Computed values

1. Tl2TiF6 [P-3m1]: DFT (PBEsol) unit cell volume 144.2 Å³, number of formula units Z 1
2. MgW2N4 [Pnnm]: r2SCAN meta-GGA unit cell volume (14 atoms) 157.1 Å³, volume per atom 11.22 Å³
3. Mg2O(CN2) [P-3m1]: r²SCAN+rVV10 unit cell volume 722.9 Å³, number of formula units Z 12
4. indium fluoride [Pm-3m]: SCAN unit cell volume 70.70 Å³, number of formula units Z 1, volume per atom 17.67 Å³
5. Sr2CaRuSe6 [I4/m]: mBEEF unit cell volume 527.9 Å³, number of atoms in the cell 20, volume per atom 26.40 Å³
6. Ta2P3 [P-6m2]: vdW-DF unit cell volume 89.11 Å³, number of atoms in the cell 5
7. TbIrSi2 [Immm]: PET-OMat-S (machine-learned potential) unit cell volume 574.4 Å³, number of formula units Z 8, volume per atom 17.95 Å³
8. ZnAlAsSe [R3m]: r2SCAN meta-GGA unit cell volume (hexagonal axes, Z = 3) 273.5 Å³, volume per atom 22.79 Å³